Calculated properties

According to r2SCAN+SOC, a substitutional In impurity at the Pd site (next to 2 Ga, 8 Pd and 2 Zr) in GaPd6Zr [#123] (1 of 24 replaced) (remark: doubtful: it includes the strain energy of another functional's geometry) has a substitution energy E_sub of -0.02 eV. At the HSE06 level, InLa3O6 [#36] shows a theoretical smallest valence-to-conduction band separation at the same k-point of 4.41 eV and a theoretical fundamental gap including spin–orbit effects of 4.25 eV.